When a missing Li atom in Li8Ta2O9 (#2) (site multiplicity 2, Wyckoff letter i, coordinates 0.45, 0.12, 0.26) is calculated with r2SCAN with HSE06 band edges, the emission FWHM at 300 K for electron capture in charge state 0 is 0.83 eV. When GaCl (#63) (+1.6% uniaxial deformation along [001], cell otherwise fixed) is calculated with rVV10, the softest optical mode frequency at q = 0 (negative if unstable) is 51.99 cm⁻¹. We ran r2SCAN+rVV10 with HSE06 band edges on AlSb (111)B/MoSe2 (0001) and found that its band offset VBM(film) − VBM(substrate) is 0.91 eV and its band offset CBM(film) − CBM(substrate) is 1.06 eV. We ran r2SCAN+SOC on Ba2CuAl2 (#166) and found that its formation energy from the elements is -0.2 eV/atom.